{"formula": "ordered In₀.₅Ga₀.₅Te", "sg": "#108", "xc": "LDA", "remark": "doubtful: it includes the strain energy of another functional's geometry", "relative energy vs. the I222 polymorph [meV/atom]": -47.64}